First-principles data

r²SCAN run on Pd8SbTe2 (space group C2/m, #12) finished: 450 nm reflectance = 45 %, 550 nm reflectance = 51 %, 633 nm reflectance = 56 %, 650 nm reflectance = 57 %
r2SCAN+rVV10 with HSE06 band edges run on In2Te3 (space group I41md, #109) finished: depth of the n-type pinning level below E_C = 0.32 eV
HSE run on clinopyroxene ZnSiO3 (space group C2/c), Zn on Si's site (remark: further charges may be stable) finished: (0/-) thermodynamic transition level above the valence band edge = 1.81 eV, (0/-) thermodynamic transition level below the conduction band edge = 3.73 eV, (-/2-) thermodynamic transition level above the valence band edge = 2.22 eV, (-/2-) thermodynamic transition level below the conduction band edge = 3.32 eV
r²SCAN run on TaPdPt4 (space group C2/m, #12) finished: V_zz at the Ta nucleus = 10.5 ×10²¹ V/m², quadrupole asymmetry parameter for tantalum = 0.40, size of the Ta NMR quadrupolar coupling C_Q = 803 MHz, highest Ta NQR frequency = 169 MHz, V_zz at the Pd nucleus = 7.97 ×10²¹ V/m²
r2SCAN+U run on Ba3CeNi2O8 (space group P-3m1, #164) finished: E above hull = 113 meV/atom, density = 5.72 g/cm³
r²SCAN run on Cu2CdGeSeS3 (space group Cm, #8) finished: ⟨ε_∞⟩ = 8.83
r²SCAN run on Cu2PdGe (space group Fmmm, #69) finished: unscreened free-carrier plasma energy ħω_p = 6.37 eV, smallest eigenvalue of the unscreened plasma frequency tensor = 5.41 eV, energy of the lowest-lying plasmon = 16.61 eV, plasmonic FOM (−Re ε/Im ε) at 633 nm = 0.66, percentage of solar radiation absorbed by an opaque slab = 32 %, T_lum (film thickness 10 nm) = 33 %
PET-OMat-S (machine-learned potential) run on Ga2AlPAs2 (space group P3m1, #156) finished: atomic volume = 22.7 Å^3/atom
r²SCAN run on La3Ni3Ge2 (space group Cmcm, #63) finished: DOS at E_F = 0.63 per eV per atom
r2SCAN+SOC run on Mg3ZnO4 (space group R-3m, #166), n-type carriers finished: Seebeck coefficient at 600 K and a carrier concentration of 1e+18 cm⁻³ = -458 μV K⁻¹, Seebeck coefficient at 600 K and a carrier concentration of 1e+19 cm⁻³ = -264 μV K⁻¹, Seebeck coefficient at 600 K and a carrier concentration of 1e+20 cm⁻³ = -100 μV K⁻¹
r2SCAN+rVV10 run on R-3c Ga2O3(01-12) on Pnma LaCrO3(110) finished: work of separation (WoS) = 2.08 J m⁻², shortest film–substrate distance = 1.87 angstrom, interface dipole Δ = 1.05 eV
PET-OMat-S (machine-learned potential) run on Co3Al3Si (space group R-3m, #166) finished: bulk modulus = 160 GPa